| crystal | space group | functional | remark | energy of formation [eV per atom] |
|---|---|---|---|---|
| Pd5Sn | C2/m, #12 | MACE-MPA-0 (machine-learned potential) | - | -0.4 |
| CaPdSi3 | I4mm, #107 | DFT (PBEsol) | - | -0.6 |
| NbV6Mo12 | P-1 | DFT (r2SCAN) | - | -0.1 |
| Li2HgSe | Fm-3m, #225 | PET-MAD-S 1.6 (machine-learned potential) | - | -0.7 |
| NbSi | Pnma, #62 | OFR2 | doubtful: it includes the strain energy of another functional's geometry | -0.5 |
| Mo2NiSi2 | P4/mbm, #127 | r2SCAN+rVV10 | - | -0.3 |
| HfCo6Ge6 | P6/mmm | DFT (PBEsol) | - | -0.4 |
| Fe2NiPt2Cu | Fdd2, #43 | DFT (r2SCAN) | - | -0.2 |
| SnTiO3 | I4/m, #87 | SevenNet-0 (machine-learned potential) | - | -2.4 |
| MgHfZrPd | P4mm | DFT (PBEsol) | - | -0.4 |
| BiSc2F3 | P4/nmm, #129 | r2SCAN+rVV10 | - | -2.9 |
| K2P2S6 | Immm, #71 | r2SCAN+rVV10 | - | -0.8 |